Computed values

With r2SCAN, we obtain for Ti26Pd27Sn25 in R3 a conventional cell volume (hexagonal axes, Z = 3) of 4572 Å³ and a volume per atom of 19.54 Å³.